Simulation summary

| Compound | Symmetry | System | lab value | Method | Remark | Result |
|---|---|---|---|---|---|---|
| Tl₂Cr₃O₁₂ | Pbcn, #60 | - | - | DFT (r2SCAN) | - | mean atoms-in-molecules (AIM) charge on Tl 1.81 e; mean atoms-in-molecules (AIM) charge on Cr 2.20 e; mean atoms-in-molecules (AIM) charge on O -0.85 e |
| NaLiSeO₄ | I4̄, #82 | - | - | SevenNet-l3i5 (machine-learned potential) | - | lowest optical-branch frequency at the BZ center (negative for an imaginary mode) 118.4 cm-1 |
| CdAlSbSe | R3m, #160 | (112̄0)-oriented surface, 19.5-Å-thick slab | - | DFT-PBEsol | - | surface electron affinity χ 4.25 eV |
| LuHBrI | P3̄m1, #164 | - | - | MS-B86bl | - | CBM effective mass 0.76 m_e |
| YNiO₃ | Pnma, #62 | - | - | r²SCAN+U | - | mean Bader atomic volume of yttrium 11.8 Å^3; mean Bader atomic volume of nickel 7.3 Å^3; mean Bader atomic volume of oxygen 11.3 Å^3 |
| PbInSe₂Br | P2₁/m, #11 | - | - | r²SCAN+rVV10 | - | hole density-of-states effective mass 2.2 m_e; hole effective density of states (Nv) at 300 K 7.9e+19 per cm³; energy separation between the two highest valence bands 0.12 eV |
| Fe3Al | Fm-3m | - | band gap = 0 eV (metallic, no gap) | PBEsol+DMFT at 600 K with a fixed double counting, paramagnetic | - | Eg (DMFT, paramagnetic) 0.0 eV; largest single-axis instantaneous local moment from dynamical mean-field theory 2.60 Bohr magnetons; largest long-time local moment (z component, paramagnetic DMFT) 2.29 Bohr magnetons |
| TaZnAl4 | Pmmm | - | - | DFT (r2SCAN) | - | (ρλ)_max (worst transport axis) 30.3 ×10⁻¹⁶ Ω m² |
| Ti₃InN(110) covered by W₅Si₃(110) | - | - | - | r²SCAN+rVV10 | - | interfacial work of separation 4.31 J m⁻²; shortest interatomic distance across the interface 2.47 Å; work function of W₅Si₃ minus that of Ti₃InN 1.21 eV |
| NaPt4Ge2 | P42/mnm | - | - | r²SCAN, harmonic | - | highest lattice vibrational frequency from the r2SCAN meta-GGA 242 cm-1; minimum r2SCAN phonon frequency at cell-doubling zone-boundary points (negative if imaginary) 33 cm-1; r2SCAN ratio of the top to the bottom of the first phonon gap (1 if gapless) 1.21; r2SCAN rms vibrational amplitude of Ge per Cartesian direction at 0 K 0.0393 Å; centroid of the Ge-projected phonon DOS calculated with r2SCAN 183 cm-1; mean force constant of Ge (r2SCAN) 158 N/m |
| Ba4P2FBr | P2/m | - | - | DD-r²SCANH | - | calculated band gap 2.21 eV |
| BaCdAsF | P4/nmm, #129 | - | - | DFT (r2SCAN) | - | maximum phonon wavenumber 327 cm-1; maximum longitudinal phonon frequency at the Gamma point 327 cm-1; first moment of the normalized phonon density of states 136 cm-1; equivalent Debye temperature for the first phonon frequency moment 260 K; largest phonon DOS gap 0 cm-1; zero-point energy 25.2 meV atom⁻¹ |
| LiMoO₂ | P1̄, #2 | - | - | AMSET without the carriers' screening of phonons (r²SCAN's bands fitted to HSE06's, with spin-orbit coupling) | - | μe (AMSET, 900 K) 4 cm²/Vs; maximum n-type power factor at 900 K (AMSET) 13.8 μW/(cm K²); AMSET-predicted Seebeck coefficient α at 900 K for 10¹⁹ cm⁻³ electron doping -534 uV/K; ZT at optimal n-type doping (T = 900 K, assumed κL) 0.79; electron drift mobility along the second-best axis at T = 900 K from AMSET 1 cm²/Vs; electron POP scattering rate at 900 K (undoped crystal) 317.8 per ps |
| AuBr(001) covered by NiSb(101̄1) | - | - | - | r²SCAN+rVV10 | - | shortest interatomic distance across the interface 2.41 Å; interface dipole barrier -0.22 eV |
| Mg0.633Zn0.367SiAs2 | I-42d | random alloy | - | DFT (r2SCAN) | - | mixing energy 8.8 meV atom⁻¹; enthalpic interaction parameter 0.152 eV per shared site; crystal density 3.98 g/cm3; deviation from Vegard's law, (V − V_Vegard)/V_Vegard 0.1 % |
| CaO2 | C2/c | +2% uniaxial strain along [010] | - | DFT-PBEsol | without LO-TO splitting | highest phonon wavenumber at q = 0 (without LO–TO splitting) 887 cm-1 |
| Sr3Nb2O7 | I4/mmm | - | - | DFT (r2SCAN) | - | 4d orbital population per Nb atom (occupied states) 3.0; mean energy of the filled niobium 4d states measured from the Fermi level -5.51 eV; 2p orbital population per O atom (occupied states) 5.1; mean energy of the filled oxygen 2p states measured from the Fermi level -5.84 eV |
| CdHgZn2Se4 | P3m1 | - | - | DFT-PBEsol | without LO-TO splitting | highest phonon wavenumber at q = 0 (without LO–TO splitting) 224 cm-1 |
| LaRu₂GeAs | I4mm, #107 | - | - | DFT (r2SCAN) | - | mean Bader atomic volume of lanthanum 21.2 Å^3; mean Bader atomic volume of ruthenium 18.4 Å^3; mean Bader atomic volume of germanium 17.1 Å^3; mean Bader atomic volume of arsenic 18.7 Å^3 |
| LaPdScS3 | P21/m | - | - | DFT (r2SCAN) | - | enthalpy of formation -1.92 eV/atom |
| FeRhPt₆ | P4/mmm, #123 | - | - | DFT (r2SCAN) | - | Drude plasma frequency 5.78 eV; square root of the mean-square Fermi velocity 4.36 ×10⁵ m/s; λ × ρ0 7.71 ×10⁻¹⁶ Ω m²; lowest plasma frequency ωp 5.69 eV; max. plasma freq. 5.83 eV; ρλ product along the best axis 7.57 ×10⁻¹⁶ Ω m² |
| CoSO₄·H₂O | C2/c, #15 | - | - | hybrid DFT (HSE06) | - | calculated Eg (direct) 4.90 eV |
| Sr₃BiSe₄ | I4/mmm, #139 | - | - | r²SCAN+rVV10 | - | calculated electronic band gap Eg with SOC included 0.00 eV |
| PdUCl₆ | C2/m, #12 | - | - | r²SCAN+rVV10 | - | VBM-referenced center of mass of the occupied Cl 3p partial DOS -3.29 eV |